Q: What does DFT-r2SCAN give for MgAlCrS4 (Imma)?
A: The distance to the next valence band of its spin is 0.00 eV.